Crystal & Space group & Theory & Unit cell volume [Å³] & Number of formula units Z \\
\hline
SrCeHg2 & P4/mmm & r2SCAN & 118.8 & 1 \\